crystal; space group; functional; free path beyond which half of the heat is carried at 300 K by the Boltzmann equation in r2SCAN+U [nm]; share of the heat-carrying phonons' scattering that is by four-phonon collisions at 300 K by the Boltzmann equation in r2SCAN+U [%]
MnSeO3; Pnma; r2SCAN+U; 11.6; 5.7
SrV4O9; P4/n; r2SCAN+U; 53.3; 7.1